Calculated properties

* orthorhombic SrIrO4 (space group Cmc21): DFT (r2SCAN) E_form -1.57 eV/atom
* Sc2Ag3 (space group I4/mmm): DFT (r2SCAN) (remark: doubtful) ρph(300 K) in the ab plane 23.31 μΩ·cm
* tetragonal In2GaBi (space group P4/mmm): r2SCAN+rVV10 absorption cross section per unit volume of a small sphere in water from 400 to 700 nm 4.4 μm²/μm³, absorption cross section per unit volume of a small sphere in water from 700 to 1350 nm 1.4 μm²/μm³
* triclinic ZnC8O4F4·4H2O (space group P-1), hole-type charge carriers: r2SCAN+SOC (remark: The holes are so heavy that they may hop rather than move in bands, which the calculation assumes) Seebeck coefficient at 600 K and a carrier concentration of 1e+18 cm⁻³ 766 μV/K, Seebeck coefficient at 600 K and a carrier concentration of 1e+19 cm⁻³ 568 μV/K, Seebeck coefficient at 600 K and a carrier concentration of 1e+20 cm⁻³ 369 μV/K, Seebeck coefficient at 600 K and a carrier concentration of 1e+21 cm⁻³ 162 μV/K